{"formula": "2H-AsGa", "xc": "G0W0@r2SCAN (with r2SCAN's spin-orbit coupling added)", "theoretical spin-orbit-corrected G0W0 minimum direct gap [eV]": 1.44, "smallest vertical gap minus band gap by single-shot GW including spin-orbit effects [eV]": 0.00}